DFT results

## copper(I) tetrabromoaluminate (P-42c, no. 112)
r2SCAN+rVV10 with HSE06 band edges results
p-type Fermi-level pinning energy relative to the valence band maximum: -0.08 eV
n-type doping limit below the CBM: 2.49 eV

## galena (lead(II) sulfide) (Fm-3m, no. 225)
r2SCAN+rVV10 with HSE06 band edges results
p-type Fermi-level pinning energy relative to the valence band maximum: -0.64 eV
n-type doping limit below the CBM: -0.25 eV

## AgMg2InTe4 (I-42m, no. 121)
r2SCAN+rVV10 with HSE06 band edges results
p-type Fermi-level pinning energy relative to the valence band maximum: 0.65 eV
n-type doping limit below the CBM: 0.52 eV

## CuInZrSe3 (Cmcm, no. 63)
r2SCAN with HSE06 band edges results
remark: only lower bounds
p-type Fermi-level pinning energy relative to the valence band maximum: -0.13 eV
n-type doping limit below the CBM: 0.30 eV